## CsRhUSe3 (Cmcm)
r2SCAN+rVV10 results
enthalpy of formation: -1.24 eV atom⁻¹

## InIrO4 (P2_1/c, No. 14)
r²SCAN results
average volume per atom: 11.8 Å3/atom

## delafossite AlCuO2 (R-3m, No. 166), (10-10)-plane biaxial strain: +3%, cell clamped out of plane
HSE06+BSE results
remark: doubtful: the reference from which the result counts may be unsound
ground-state direct-exciton binding energy: 0.900 eV

## AgGaIrZn (F-43m, No. 216)
PET-OMat-S (machine-learned potential) results
average volume per atom: 15.2 Å3/atom

## SrNiAl2 (Cmcm)
PBEsol+DMFT results
long-time d-shell moment in the paramagnet (maximum over sites): 0.032 Bohr magnetons
max. instantaneous d moment: 0.929 Bohr magnetons
ratio of the quasiparticle effective mass to the band mass: 1.059

## Cc Cu2GeSe3(010) on Fm-3m Na2Se(110)
r2SCAN+rVV10 results
interfacial work of separation: 0.54 J/m2
minimum interfacial distance: 2.41 Å
interface dipole barrier: 1.47 eV

## Al5Co2CuPtRu (Cm, No. 8), uniaxial strain ε = -3% along [010]
SevenNet-l3i5 (machine-learned potential) results
strain energy: 5.725 meV atom⁻¹
σ (uniaxial, tension positive): -4.190 GPa

## CaLa4Y3Te8 (R-3m)
r2SCAN+rVV10 results
free-carrier plasma frequency: 4.10 eV
√⟨v_F²⟩: 6.04 ×10⁵ m/s
interconnect figure of merit ρλ: 18.8 ×10⁻¹⁶ Ω m²
lowest Drude plasma frequency: 4.02 eV
largest principal value of ωp: 4.26 eV
product of bulk resistivity and mean free path (ρ0λ) along the optimal axis: 17.6 ×10⁻¹⁶ Ω m²

## TiPtSn(110) covered by HfS3(001)
r2SCAN+rVV10 results
interfacial work of separation: 1.24 J/m2
minimum interfacial distance: 2.46 Å
interface dipole barrier: 0.665 eV

## BN (F-43m), O migration by the vacancy mechanism, zinc-blende, on N's site, paired with a vacancy of N, charge +2
HSE06 results
remark: The guest and the vacancy have formal charges of one sign, so they may repel, and be kept together only by the definition
migration barrier for 3D diffusion: 6.91 eV
highest TS energy among impurity hops: 5.69 eV

## Ba2InO3Cl (P4/nmm)
PBEsol results
average volume per atom: 18.9 Å3/atom

## (102)-oriented Ag2BInTe4 surface (I-4, No. 82)
r²SCAN results
γ_surf: 0.27 J/m2

## LiNbO3(11-20) covered by TiRu(100)
r2SCAN+rVV10 results
remark: this method failed a lab check: work of separation
interfacial work of separation: 3.03 J/m2

## Au4Sc2Zn3 (C2/m, No. 12)
r²SCAN results
Vzz at the Sc nucleus: 2.12 ×10²¹ V/m²
(Vxx − Vyy)/Vzz at the Sc site: 0.43
magnitude of the Sc quadrupole coupling constant: 11.3 MHz
highest nuclear quadrupole resonance frequency of scandium: 2.38 MHz

## C4Nb5Zr (C2/m, No. 12)
r²SCAN results
abs. cross section per particle volume (small sphere in water, 400–700 nm): 13 μm²/μm³
abs. cross section per particle volume (small sphere in water, 700–1350 nm): 4.6 μm²/μm³

## Cu2ZnGeS4(001) covered by ScSi(111)
r2SCAN+rVV10 results
minimum interfacial distance: 2.23 Å
interface dipole barrier: -0.190 eV